First-principles data

Crystal, Space group, Functional, Result
B3GdLi6O9, #14, r2SCAN, "occupation n_5d per Gd atom 1.2; gadolinium 5d band centre (filled states only, valence band top at zero) -3.11 eV; occupation n_4f per Gd atom 7.1; gadolinium 4f band centre (filled states only, valence band top at zero) -2.31 eV; occupation n_2p per B atom 1.1; boron 2p band centre (filled states only, valence band top at zero) -4.25 eV"
Cl6Cs2PdZn, #139, r2SCAN+rVV10, "occupation n_3p per Cl atom 5.6; chlorine 3p band centre (filled states only, valence band top at zero) -2.55 eV"
BaPt6Si4, #1, r2SCAN, occupation n_5p per Ba atom 6.0; centroid of the occupied Ba 5p PDOS (E_F = 0) -13.18 eV; occupation n_5d per Pt atom 9.0; centroid of the occupied Pt 5d PDOS (E_F = 0) -3.82 eV; occupation n_3p per Si atom 2.8; centroid of the occupied Si 3p PDOS (E_F = 0) -4.21 eV
K4Se8UY3, #166, r2SCAN+rVV10, "occupation n_4p per Se atom 4.9; selenium 4p band centre (filled states only, valence band top at zero) -3.51 eV"
HoRu2Ge2, I4/mmm, r2SCAN, occupation n_4p per Ge atom 2.8; centroid of the occupied Ge 4p PDOS (E_F = 0) -3.60 eV
Br8In2PbTh, #10, r2SCAN+rVV10, "occupation n_6s per Pb atom 2.0; lead 6s band centre (filled states only, valence band top at zero) -7.45 eV; occupation n_6p per Pb atom 1.3; occupation n_5s per In atom 1.9; indium 5s band centre (filled states only, valence band top at zero) -2.32 eV; occupation n_5p per In atom 0.8"
C14H13N2O6V, #2, r2SCAN+rVV10, "occupation n_2p per C atom 2.6; carbon 2p band centre (filled states only, valence band top at zero) -5.46 eV; occupation n_2p per O atom 4.4; oxygen 2p band centre (filled states only, valence band top at zero) -4.71 eV"
Ba4N8PuTh3, #166, r2SCAN, occupation n_6d per Pu atom 1.7; centroid of the occupied Pu 6d PDOS (E_F = 0) -2.23 eV; occupation n_5f per Pu atom 4.9; centroid of the occupied Pu 5f PDOS (E_F = 0) -1.26 eV; occupation n_2p per N atom 4.2; centroid of the occupied N 2p PDOS (E_F = 0) -1.78 eV
Ag3In8Sr3, #71, r2SCAN, occupation n_4d per Ag atom 9.8; centroid of the occupied Ag 4d PDOS (E_F = 0) -4.98 eV; occupation n_5s per In atom 1.2; centroid of the occupied In 5s PDOS (E_F = 0) -5.69 eV; occupation n_5p per In atom 2.4; centroid of the occupied In 5p PDOS (E_F = 0) -2.56 eV
Ba2InScTe5, #36, r2SCAN+rVV10, "occupation n_5p per Ba atom 6.0; barium 5p band centre (filled states only, valence band top at zero) -13.04 eV; occupation n_3d per Sc atom 1.6; scandium 3d band centre (filled states only, valence band top at zero) -1.81 eV; occupation n_5s per In atom 1.1; indium 5s band centre (filled states only, valence band top at zero) -6.11 eV"
Cu2RhZr, #119, r2SCAN, occupation n_4d per Zr atom 3.2; centroid of the occupied Zr 4d PDOS (E_F = 0) -2.87 eV; occupation n_4d per Rh atom 8.4; centroid of the occupied Rh 4d PDOS (E_F = 0) -2.63 eV; occupation n_3d per Cu atom 9.7; centroid of the occupied Cu 3d PDOS (E_F = 0) -3.39 eV
PrPt4In, F-43m, r2SCAN, occupation n_5p per In atom 1.8; centroid of the occupied In 5p PDOS (E_F = 0) -4.10 eV